First-principles data

Compound	Space group	Theory	Remark	Magnetic moment [μB/formula unit]
MnNbO4	Cc	r²SCAN+U	the magnetic order is undecided	4.00
cubic Laves phase HfV2	-	HSEsol	in its own antiferromagnetic order	0.00
Cu2Ga2Te3S	C2	r²SCAN+rVV10	-	0.00
DyBi2O4F	P4/mmm	DFT (PBE)	another spin order may be lower	5.01
Y2NiPd3Ga4	P-4m2	r2SCAN meta-GGA	-	0.00
CsNi2F7	Cmmm	r2SCAN meta-GGA	-	0.00
CePdAl	P-62m	r2SCAN meta-GGA	the magnetic order is undecided	1.05
K2Ta2O5	P42/mmc	r2SCAN meta-GGA	-	0.00
Zr2VGa3	P63/mmc	r2SCAN meta-GGA	-	2.0
Al2Mo3N6	P6322	r2SCAN meta-GGA	-	0.00
Ra2LaTaO6	P-3m1	r²SCANh	-	0.00
lithium orthoniobate	Pmn21	r2SCAN meta-GGA	-	0.00